Simulation summary

Within r2SCAN+rVV10, BaAg2SnSe4 in Ama2 is found to have an electron mass (along c) of 0.13 m_e, an electron mass (along a) of 0.25 m_e and an electron mass (along b) of 0.31 m_e. ZnPtPuO6 in P-31c was studied in r²SCAN, where its electron mass (in the ab plane) equals 27 m_e. PdGeSe3 in C2/m was studied in r2SCAN+rVV10, where its electron mass (at 7° from a) equals 1.2 m_e and its electron mass (across that direction) equals 0.29 m_e. CaThP2 in R-3m was studied in r2SCAN+rVV10, where its electron mass (in the ab plane) equals 0.29 m_e and its electron mass (along c) equals 0.30 m_e. Ca3SbP in Cmcm was studied in r2SCAN+rVV10, where its electron mass (along b) equals 0.54 m_e, its electron mass (along c) equals 0.55 m_e and its electron mass (along a) equals 0.64 m_e. Ba8P4OF2 in I4/mmm was studied in r2SCAN+rVV10, where its electron mass (in the ab plane) equals 0.39 m_e. Within r2SCAN+rVV10, AgUBr6 in P-31m is found to have an electron mass (in the ab plane) of 8.6 m_e and an electron mass (along c) of 4.1 m_e. Within r2SCAN+rVV10, C28H20Cl6FeN4 in P-1 is found to have an electron mass (at 5° from [011]) of 1.2 m_e, an electron mass (at 28° from [11−1]) of 20 m_e and an electron mass (at 24° from a) of 40 m_e. Within r2SCAN+rVV10, Sn4GeTe4Se in R3m is found to have an electron mass (in the ab plane) of 0.26 m_e and an electron mass (along c) of 0.15 m_e. Ag2CdSnSeS3 in Cm was studied in r2SCAN+rVV10, where its electron mass (along a) equals 0.11 m_e, its electron mass (along b) equals 0.12 m_e and its electron mass (normal to the ab plane) equals 0.14 m_e. Within r²SCAN, EuVO4 (europium orthovanadate) in I4_1/a is found to have an electron mass (in the ab plane) of 14 m_e and an electron mass (along c) of 16 m_e. NaTl2AgF6 in R3 was studied in r²SCAN, where its electron mass (in the ab plane) equals 1.1 m_e and its electron mass (along c) equals 1.6 m_e. Within r2SCAN+rVV10, InSnSe3 in P-31m is found to have an electron mass (in the ab plane) of 0.11 m_e and an electron mass (along c) of 0.20 m_e. La2YInO6 in P2_1/c was studied in r²SCAN, where its electron mass (at 15° from the normal to the ab plane) equals 0.66 m_e and its electron mass (across that direction) equals 0.63 m_e. Within r²SCAN, Y2O2(CN2) (yttrium oxycyanamide) in P6_3/mmc is found to have an electron mass (in the ab plane) of 0.66 m_e and an electron mass (along c) of 1.6 m_e. Within r²SCAN, Ba3B2N4 (barium nitridoborate) in P2_12_12_1 is found to have an electron mass (along c) of 0.99 m_e, an electron mass (along a) of 1.1 m_e and an electron mass (along b) of 2.2 m_e. Within r2SCAN+rVV10, C9H9Cl2NO in P-1 is found to have an electron mass (at 5° from [11−1]) of 2.6 m_e, an electron mass (at 12° from [011]) of 5.1 m_e and an electron mass (at 22° from a) of 7.5 m_e. Within r2SCAN+rVV10, Tl3TcBr7 in Cm is found to have an electron mass (at 8° from [101]) of 4.0 m_e, an electron mass (along b) of 6.9 m_e and an electron mass (at 9° from [10−1]) of 9.1 m_e. Within r2SCAN+rVV10, K2ThSe3 in C2/m is found to have an electron mass (at 12° from [101]) of 0.77 m_e, an electron mass (along b) of 0.84 m_e and an electron mass (at 10° from [10−1]) of 1.3 m_e. Within r2SCAN+rVV10, C4H12O10Sr in P-1 is found to have an electron mass (at 28° from the normal to the bc plane) of 4.1 m_e, an electron mass (at 14° from [11−1]) of 4.8 m_e and an electron mass (at 18° from the normal to the ac plane) of 14 m_e. Rb2HgTeS in P21/m was studied in r2SCAN+rVV10, where its electron mass (along b) equals 0.13 m_e, its electron mass (at 2° from the normal to the bc plane) equals 0.36 m_e and its electron mass (at 2° from c) equals 0.97 m_e. TiGeSe4 in Cmc2_1 was studied in r2SCAN+rVV10, where its electron mass (along a) equals 0.43 m_e, its electron mass (along c) equals 1.4 m_e and its electron mass (along b) equals 1.7 m_e. Within r2SCAN+U+rVV10, K2WBr4F2 in C2/m is found to have an electron mass (at 4° from a) of 21 m_e and an electron mass (along b) of 46 m_e. TlYHgS3 in Cmcm was studied in r2SCAN+rVV10, where its electron mass (along c) equals 0.22 m_e, its electron mass (along a) equals 1.4 m_e and its electron mass (along b) equals 2.4 m_e. KTbP4O12 in P2_1 was studied in r²SCAN, where its electron mass (at 8° from the normal to the bc plane) equals 0.52 m_e, its electron mass (along b) equals 0.55 m_e and its electron mass (at 8° from c) equals 0.57 m_e. AcHICl in R3m was studied in r2SCAN+rVV10, where its electron mass (in the ab plane) equals 0.59 m_e and its electron mass (along c) equals 1.3 m_e. EuTiSiO5 in C2/c was studied in r²SCAN, where its electron mass (at 3° from c) equals 1.7 m_e, its electron mass (along b) equals 7.0 m_e and its electron mass (at 3° from the normal to the bc plane) equals 11 m_e. Within r2SCAN+rVV10, C14H16N2S in P-1 is found to have an electron mass (along a) of 1.5 m_e. Sr4Bi3F17 in P1 was studied in r²SCAN, where its electron mass (at 13° from a) equals 18 m_e and its electron mass (at 20° from the normal to the ac plane) equals 43 m_e. Within r²SCAN, Rb2K3AtO6 in C2/m is found to have an electron mass (at 9° from the normal to the ab plane) of 0.69 m_e, an electron mass (along b) of 0.85 m_e and an electron mass (at 9° from a) of 0.88 m_e. CuScOSe in P4/nmm was studied in r²SCAN, where its electron mass (in the ab plane) equals 1.7 m_e and its electron mass (along c) equals 0.96 m_e. Within r²SCAN, Li4In3RhO8 in R-3m is found to have an electron mass (in the ab plane) of 1.1 m_e and an electron mass (along c) of 1.9 m_e.